Simulation summary

r2SCAN predicts that KLaCu2As2 in P-3m1 has a rigidity modulus of 33.9 GPa and a Young's modulus E of 83 GPa.